We ran r2SCAN+rVV10 on ordered ZnSe0.25S0.75 in I-42m and found that its calculated bandgap is 2.45 eV.
We ran r²SCAN on chalcopyrite TlCuS2 in I-42d and found that its calculated bandgap is 0.00 eV.
When RhFe7 in Fm-3m (lattice parameters set to RhNi7 values) is calculated with r2SCAN+rVV10, the calculated bandgap is 0.00 eV.
We ran r²SCAN on Ag3TcI2F6 in P-1 and found that its calculated bandgap is 0.00 eV.
When FeCo2Pt6 in C2/m is calculated with HSE06, the calculated bandgap is 0.00 eV.
We ran G0W0@PBE on 1:2 ordered perovskite Ba3MgTa2O9 (r2SCAN-optimized structure) and found that its calculated bandgap is 5.22 eV.
We ran r2SCAN0 on vacancy-ordered double perovskite Rb2SeBr6 in Fm-3m (at 8 GPa) and found that its calculated bandgap is 2.65 eV.
When Zn4AsPI2 in I-4 is calculated with r2SCAN+rVV10, the calculated bandgap is 2.10 eV.